PBEsol predicts that GaIn2N3 (P-3m1) (remark: doubtful) has a directional harmonic mean hole mass ⟨1/mh*⟩⁻¹ of 0.597 m_0.